Computed values

We ran BLYP on MnPd$_4$Pt [C2/m] (remark: not the ground state) and found that its magnetic moment per formula unit is 4.81 μB.
When Y3Fe2Ge7 [Cmmm] is calculated with r²SCAN, the total spin moment is 0.00 μB/formula unit.
We ran MS-B86bl on KErO$_2$ [R$\bar{3}$m] (remark: other calculations of this phase find no net moment) and found that its total spin moment is 3.0 μB per formula unit.
When Co$_7$Sn [Fm$\bar{3}$m] is calculated with LDA+SOC (remark: another spin order may be lower), the magnetic moment is 9.09 μB/formula unit.
When dimorphite (As$_4$S$_3$) is calculated with r2SCAN+D4, the total spin moment is 0.00 μB per formula unit.
We ran r²SCAN on ZnGe(BO3)2 [R-3] and found that its total magnetic moment is 0.00 μB per formula unit.
When CoPtMn [Imm2] is calculated with GGA-PBEsol (remark: doubtful; other calculations of this phase find no net moment), the net moment is 0.87 μB/formula unit.
We ran PBE+U on Gd$_3$Ag$_2$As$_3$ [P6$_3$/mmc] (remark: another spin order may be lower) and found that its net moment per formula unit is 21.35 μB.
We ran PBEsol+SOC on CoPt [R$\bar{3}$m] and found that its magnetic moment is 2.02 μB per formula unit.
We ran r2SCAN+U on MgCoB2O5 [P-1] and found that its magnetic moment is 0.00 μB per formula unit.
When Na$_2$C$_2$O$_4$ [P$\bar{1}$] is calculated with PBE0, the total spin moment per formula unit is 0.00 μB.
When La$_2$MnPt$_3$Si$_4$ [P$\bar{4}$m2] is calculated with r²SCAN, the net magnetic moment is 0.00 μB per formula unit.
We ran r²SCAN on ScNbN$_2$ [R3m] and found that its total magnetic moment is 0.00 μB/formula unit.
When Hf5ZrN5 [C2/m] is calculated with r²SCAN, the magnetic moment per formula unit is 0.00 μB.
We ran GGA-PBEsol on InSb-I and found that its magnetic moment per formula unit is 0.00 μB.
We ran r²SCAN on Sc$_3$Sn$_4$B [P$\bar{3}$1m] and found that its total magnetization per formula unit is 0.00 Bohr magnetons.
When Ca2MgSi2O7 [P-1] is calculated with HSE, the magnetic moment per formula unit is 0.00 μB.
When TiTa3N6 [P21/c] is calculated with r²SCAN, the magnetic moment per formula unit is 0.00 μB.
When NiCr$_2$SnO$_6$ [R3] is calculated with HSE (remark: another spin order may be lower), the total magnetization per formula unit is 4.0 Bohr magnetons.
We ran r²SCAN on BaSrIn$_2$Sn$_2$ [P6$_3$/mmc] and found that its magnetic moment per formula unit is 0.00 μB.
When NiPtS2 [Pmmm] is calculated with r2SCAN+rVV10, the total spin moment is 0.00 μB per formula unit.
We ran r2SCAN+U on LiMnO$_2$ [I4$_1$/amd] and found that its total magnetic moment per formula unit is 0.00 μB.
We ran r2SCAN+rVV10 on Rb$_4$NaPa$_3$Te$_8$ [R$\bar{3}$m] and found that its total magnetic moment is 0.00 μB/formula unit.
We ran r²SCAN on Fe$_2$Pd$_3$Au$_3$ [Pmmm] and found that its magnetic moment is 0.00 μB per formula unit.
We ran HSE on Cu2CdSiTe2S2 [C2] and found that its net moment is 0.00 μB/formula unit.
We ran r2SCAN+U+rVV10 on Tl$_2$FePdCl$_6$ [I4/mmm] and found that its total magnetic moment is 0.00 μB per formula unit.
We ran r²SCAN on HfFe$_2$ [Fd$\bar{3}$m] and found that its total spin moment per formula unit is 3.67 μB.
When Fr2HfCl6 [P-3m1] is calculated with HSEsol, the total magnetic moment is 0.00 μB/formula unit.
When Cs$_2$Ba$_4$CuZn$_4$Ge$_4$Si$_{25}$ [I$\bar{4}$] is calculated with r²SCAN, the total magnetic moment per formula unit is 0.00 μB.
We ran HSE on MoGa2 [Cmcm] and found that its total spin moment per formula unit is 0.00 μB.
When Ca2CoGaO5 [Ima2] is calculated with r²SCAN, the magnetic moment per formula unit is 0.01 μB.
When K2Lu2Bi2F [I4/mmm] is calculated with r²SCAN, the total spin moment is 0.00 μB/formula unit.